DFT results

Task: estimate the PBEsol+DMFT result for Fe2Ga2Ge (space group C2/m) (remark: not the ground state; doubtful: the result may owe much to the strain of another method's geometry).
Answer: γ 39.195 mJ/(mol K²)

Task: estimate the r²SCAN result for Na2Cr2TiS6 (space group C2/m).
Answer: constant-volume heat capacity at 50 K 45 J/(mol K), constant-volume heat capacity at 100 K 131 J/(mol K), constant-volume heat capacity at 200 K 219 J/(mol K), constant-volume heat capacity at 298 K 246 J/(mol K), constant-volume heat capacity at 600 K 267 J/(mol K) and constant-volume heat capacity at 1000 K 272 J/(mol K)

Task: estimate the PET-MAD, harmonic, on a structure that the potential relaxed and DFT didn't result for K3Pb5ThF17 (space group Pm) (element: F).
Answer: ω_upper/ω_lower of the lowest phonon gap (MLIP, 1 if none) 1.17, zero-point energy from a machine-learned potential 32.8 meV atom⁻¹, vibrational entropy at 298 K from a machine-learning potential 905 J/(mol K), average vibrational frequency of F from a machine-learning potential 217 cm⁻¹ and mean force constant ⟨F⟩ of fluorine calculated with a machine-learning interatomic potential 60 N/m

Q: What does r²SCAN give for tetragonal Co1 Rh1 V2 (space group P4/mmm)?
A: The E above hull is 79 meV atom⁻¹, the cohesive energy of the solid is 5.10 eV atom⁻¹, the density of states at the Fermi level is 1.02 per eV per atom, the bare Sommerfeld coefficient is 9.64 mJ/(mol K²) and the density is 8.66 g/cc.

Q: What does r2SCAN+rVV10 give for amorphous Si–Ca–Al–O (14.4 at.% Si, 14 at.% Ca, 11.6 at.% Al and 60.1 at.% O) (remark: a learned potential made the glass)?
A: The lattice vibrational entropy at room temperature is 1.96 k_B per atom and the zero-point vibrational energy (ZPVE) is 87.1 meV atom⁻¹.

Q: What does r²SCAN give for tetragonal Cu1 Mn1 Rh2 (space group P4/mmm)?
A: The E above hull is 70 meV atom⁻¹, the cohesive energy of the solid is 4.65 eV atom⁻¹, the density of states at the Fermi level is 1.06 per eV per atom, the bare Sommerfeld coefficient is 10.00 mJ/(mol K²) and the density is 10.23 g/cc.

Task: estimate the r2SCAN+rVV10 result for rhombohedral In4 Mn1 Se8 Sn1 (space group R3m).
Answer: E above hull 38 meV atom⁻¹, cohesive energy of the solid 3.44 eV atom⁻¹, density of states at the Fermi level 0.08 per eV per atom, bare Sommerfeld coefficient 2.5 mJ/(mol K²), density 5.79 g/cc and formation energy per atom including spin-orbit coupling -0.646 eV atom⁻¹

Task: estimate the PBEsol+DMFT result for trigonal Mo3 S7 Ta1 Te1 (space group P3m1).
Answer: γ 5.82 mJ/(mol K²)

Q: What does r2SCAN+rVV10 give for amorphous Zn₃₂.₅Sn₉.₈In₂.₂O₅₅.₅ (remark: a learned potential made the glass)?
A: The lattice vibrational entropy at room temperature is 2.72 k_B per atom and the zero-point vibrational energy (ZPVE) is 60.3 meV atom⁻¹.

Q: What does r²SCAN give for HfPdZn4 (space group P6/mmm)?
A: The E above hull is 27 meV atom⁻¹, the cohesive energy of the solid is 3.07 eV atom⁻¹, the density of states at the Fermi level is 0.26 per eV per atom, the bare Sommerfeld coefficient is 3.66 mJ/(mol K²), the density is 9.97 g/cc and the formation energy per atom including spin-orbit coupling is -0.341 eV atom⁻¹.

Task: estimate the PBEsol+DMFT result for rhombohedral Al3 Ni1 Pt2 (space group R3m).
Answer: γ 8.490 mJ/(mol K²)

Task: estimate the r²SCAN result for Sc5Rh6Sn (space group Cmmm).
Answer: E above hull 11 meV atom⁻¹, cohesive energy of the solid 5.69 eV atom⁻¹, density of states at the Fermi level 0.42 per eV per atom, bare Sommerfeld coefficient 11.8 mJ/(mol K²), density 8.06 g/cc and formation energy per atom including spin-orbit coupling -1.016 eV atom⁻¹

Q: What does r2SCAN+rVV10 give for amorphous Hf–Zr–O–N (21.4 at.% Hf, 14.8 at.% Zr, 46.6 at.% O and 17.2 at.% N) (remark: a learned potential made the glass)?
A: The lattice vibrational entropy at room temperature is 2.39 k_B per atom and the zero-point vibrational energy (ZPVE) is 67.8 meV atom⁻¹.

Task: estimate the r²SCAN result for NiTiZr glass (atomic ratio Ni:Ti:Zr = 54:27:19) (remark: a learned potential made the glass).
Answer: lattice vibrational entropy at room temperature 3.91 k_B per atom and zero-point vibrational energy (ZPVE) 32.6 meV atom⁻¹

Q: What does r²SCAN give for trigonal Ba3 Bi2 Mg1 O9 (space group P3̄m1)?
A: The E above hull is 0.0 meV atom⁻¹, the cohesive energy of the solid is 4.71 eV atom⁻¹, the density of states at the Fermi level is 0.019 per eV per atom, the bare Sommerfeld coefficient is 0.6 mJ/(mol K²), the density is 7.47 g/cc and the formation energy per atom including spin-orbit coupling is -2.120 eV atom⁻¹.

Task: estimate the r2SCAN+rVV10 result for trigonal Pd1 Pt2 Te6 (space group P3̄1m).
Answer: E above hull 0.0 meV atom⁻¹, cohesive energy of the solid 3.93 eV atom⁻¹, density of states at the Fermi level 0.39 per eV per atom, bare Sommerfeld coefficient 8.28 mJ/(mol K²), density 9.38 g/cc and formation energy per atom including spin-orbit coupling -0.382 eV atom⁻¹

Task: estimate the r2SCAN+rVV10 result for monoclinic Br1 Cl8 Re2 (space group C2/m).
Answer: E above hull 112 meV atom⁻¹, cohesive energy of the solid 3.25 eV atom⁻¹, density of states at the Fermi level 0.41 per eV per atom, bare Sommerfeld coefficient 10.7 mJ/(mol K²), density 4.19 g/cc and formation energy per atom including spin-orbit coupling -0.703 eV atom⁻¹

Task: estimate the PBEsol+DMFT result for trigonal Co5 Ge1 (space group P3̄m1) (pressurized to 10 GPa).
Answer: γ 101.40 mJ/(mol K²)

Task: estimate the r²SCAN result for orthorhombic Mn1 Pd5 Sc2 (space group Pbam).
Answer: E above hull 0.0 meV atom⁻¹, cohesive energy of the solid 4.81 eV atom⁻¹, density of states at the Fermi level 0.37 per eV per atom, bare Sommerfeld coefficient 7.04 mJ/(mol K²) and density 8.85 g/cc

Q: What does r2SCAN+U give for orthorhombic CoPO₄ (cobalt(III) phosphate) (space group Pna2₁)?
A: The phonon contribution to the entropy (T = 50 K) is 15.0 J/(mol K), the phonon contribution to the entropy (T = 100 K) is 37.2 J/(mol K), the phonon contribution to the entropy (T = 200 K) is 79.2 J/(mol K), the phonon contribution to the entropy (T = 298 K) is 114.0 J/(mol K), the phonon contribution to the entropy (T = 600 K) is 194.4 J/(mol K) and the phonon contribution to the entropy (T = 1000 K) is 264.0 J/(mol K).

Q: What does r²SCAN give for orthorhombic Hf1 Mn1 V1 (space group Amm2)?
A: The E above hull is 58 meV atom⁻¹, the cohesive energy of the solid is 4.88 eV atom⁻¹, the density of states at the Fermi level is 0.92 per eV per atom, the bare Sommerfeld coefficient is 6.48 mJ/(mol K²), the density is 9.95 g/cc and the formation energy per atom including spin-orbit coupling is -0.135 eV atom⁻¹.

Task: estimate the r2SCAN+rVV10 result for amorphous In–Si–Al–O (25.9 at.% In, 9.9 at.% Si, 2.3 at.% Al and 62 at.% O) (remark: a learned potential made the glass).
Answer: lattice vibrational entropy at room temperature 2.37 k_B per atom and zero-point vibrational energy (ZPVE) 74.7 meV atom⁻¹

Q: What does r²SCAN give for Ca3Au4In2 (space group C2/m)?
A: The E above hull is 23 meV atom⁻¹, the cohesive energy of the solid is 3.49 eV atom⁻¹, the density of states at the Fermi level is 0.52 per eV per atom, the bare Sommerfeld coefficient is 10.98 mJ/(mol K²), the density is 8.82 g/cc and the formation energy per atom including spin-orbit coupling is -0.753 eV atom⁻¹.

Q: What does r2SCAN+rVV10 give for Ba3B2S6 (space group C2/c)?
A: The phonon contribution to the entropy (T = 50 K) is 44 J/(mol K), the phonon contribution to the entropy (T = 100 K) is 123 J/(mol K), the phonon contribution to the entropy (T = 200 K) is 246 J/(mol K), the phonon contribution to the entropy (T = 298 K) is 333 J/(mol K), the phonon contribution to the entropy (T = 600 K) is 506 J/(mol K) and the phonon contribution to the entropy (T = 1000 K) is 641 J/(mol K).